First-principles data

When BaRhZn2 in R3m is calculated with DFT (r2SCAN), the reflectance at a wavelength of 450 nm is 57 %, the reflectance at a wavelength of 550 nm is 58 %, the reflectance at a wavelength of 633 nm is 57 % and the reflectance at a wavelength of 650 nm is 58 %. When VFrS3 in P-1 is calculated with r2SCAN+rVV10, the ⟨q_Bader⟩(Fr) is 0.84 e, the ⟨q_Bader⟩(V) is 1.57 e and the ⟨q_Bader⟩(S) is -0.80 e. When AgBaSb in P-6m2 is calculated with hybrid DFT (HSE06) (remark: doubtful: it includes the strain energy of another functional's geometry), the enthalpy of formation is -0.9 eV per atom. When IrCaBa3O6 in R-3c is calculated with PBEsol+U, the maximum polar LO phonon wavenumber is 564 cm-1. We ran r2SCAN+U on RhCoSrO6 in P1 and found that its Néel temperature is 63 K, its magnetic transition temperature (MFA) is 103 K, its ΘCW is -84 K, its magnon bandwidth W is 39 meV, its maximum magnon velocity v_max is 9.6 km s⁻¹ and its minimum spin-wave velocity is 3.9 km s⁻¹. We ran r2SCAN+U on CaVF4 in I41md (remark: without LO-TO splitting) and found that its maximum zone-center phonon frequency (no LO-TO splitting) is 477 cm-1. When AlZnMg2 in P6_3/mmc is calculated with WC, the density of electronic states g(E) within roughly 0.2 eV on either side of the Fermi level is 0.334 states/eV per atom. When IrCo2Nb in Ama2 is calculated with DFT (r2SCAN), the volume per atom is 13 Å³ per atom. We ran r2SCAN + spin-orbit coupling on valence-band holes in GeSi7 in P-43m (remark: The undoped crystal's own electrons and holes change the coefficient by 10 μV/K or more up to 10¹⁸ per cm³ at 600 K and up to 10¹⁹ at 900 K, and the second set's often at heavier doping and lower temperature too. Those values hang on the gap, and on giving electrons and holes the same relaxation time. r2SCAN usually makes a gap too narrow. HSE06 gives these bands a gap of 0.94 eV) and found that its Seebeck coefficient α for a doping density of 1e+18/cm³ at 600 K is 569 μV K⁻¹, its Seebeck coefficient α for a doping density of 1e+19/cm³ at 600 K is 396 μV K⁻¹, its Seebeck coefficient α for a doping density of 1e+20/cm³ at 600 K is 209 μV K⁻¹ and its Seebeck coefficient α for a doping density of 1e+21/cm³ at 600 K is 67 μV K⁻¹. When PrSbO4 in P21/c is calculated with r2SCAN shifted to the HSE06 gap, the long-wavelength index of refraction is 1.97, the high-frequency relative permittivity is 3.88, the n(589 nm) is 2.01, the long-wavelength birefringence is 0.047, the birefringence Δn at 589 nm is 0.048 and the Abbe value is 36. When Ba5OSe4 in I4 is calculated with r2SCAN+rVV10 and r2SCAN, the max. longitudinal piezo coefficient e is 0.39 C m⁻², the maximum longitudinal piezoelectric strain constant is 5.1 pC/N, the highest piezoelectric d constant for shear deformation is 8.6 pC/N, the hydrostatic d coefficient magnitude is 2.8 pC/N, the longitudinal piezoelectric g constant maximised over direction is 48.5 mV m/N and the maximum piezoelectric coupling k² for the thickness mode is 1.7 %. We ran DFT (r2SCAN) on Pt4RhFe5 in Pmmm and found that its B0 is 216 GPa. When the GdSi/CdZnTe2(001) contact is calculated with r2SCAN with HSE06 band edges (remark: this method failed a lab check: a barrier's change between two contacts on one III–V crystal; this method failed a lab check: a barrier's change between two nitrides or other such compounds on Si or Ge; 4f levels left out), the n-type SBH is 0.44 eV and the p-type SBH is 1.04 eV. We ran r2SCAN shifted to the HSE06 gap on Rb7Au5O2 in Immm and found that its long-wavelength index of refraction is 2.12, its high-frequency relative permittivity is 4.48, its n(589 nm) is 2.27, its long-wavelength birefringence is 0.060, its birefringence Δn at 589 nm is 0.071 and its lowest photon energy with direct absorption coefficient α_dir ≥ 1 μm⁻¹ is 2.31 eV. When W4Nb in I4/m is calculated with PET-OMat-S (machine-learned potential), the modulus of rigidity (Hill average) is 109.9 GPa, the E_VRH is 290.0 GPa, the C11 is 421.7 GPa, the C12 is 202.6 GPa, the C13 is 179.1 GPa and the C33 is 449.3 GPa. When n-type carriers in barium acetylide in C2/c is calculated with r2SCAN + spin-orbit coupling, the maximum PF/τ at 900 K with a Seebeck coefficient of at least 100 μV/K in magnitude is 21 ×10¹⁰ W/(m K² s). When Cu4Pt7Rh in P-3m1 is calculated with DFT (r2SCAN), the magnitude of the Rh spin magnetic moment with spin-orbit coupling is 0.69 μB and the net spin magnetic moment including spin–orbit interaction is 1.15 μB per formula unit. We ran r2SCAN+rVV10 on the 99Ru Mössbauer spectrum of La6Ru2PtCl3 in C2/m and found that its isomeric shift of ruthenium referred to Ru metal is 0.56 mm/s, its Ru quadrupole interaction eQV_zz is -0.52 mm/s, its Vzz at the Ru nucleus is -6.72 ×10²¹ V/m² and its asymmetry parameter of the electric field gradient at Ru is 0.01. We ran HSE12 on the (0 1 0) surface of Bi4SeTe5 in C2/m (8.7 Å slab) and found that its surface ionization energy is 5.4 eV. When PdIr3Ce2Si4 in P-4m2 (pressure: 2.5 GPa) is calculated with DFT (r2SCAN), the spin polarization near EF is 28.86 % and the largest atomic spin magnetic moment is 0.668 μB. When AgTi2S4 in Fd-3m is calculated with hybrid DFT (HSE06), the computed E_gap is 0.0 eV. We ran DFT (r2SCAN) on Dy2Rh3In in P-3m1 and found that its B0 is 135 GPa. When the (0 1 0) surface of As2TeS2 in Cm is calculated with r2SCAN+rVV10 (remark: perhaps lowered by a distortion), the surface energy is 0.5 J m⁻². When Sc6As3P2Se in C2/m is calculated with DFT (r2SCAN), the Sc-3d N(EF) per eV per Sc atom is 0.29, the As-4s N(EF) per eV per As atom is 0.001, the As-4p N(EF) per eV per As atom is 0.050, the P-3p N(EF) per eV per P atom is 0.044 and the Se-4p N(EF) per eV per Se atom is 0.039.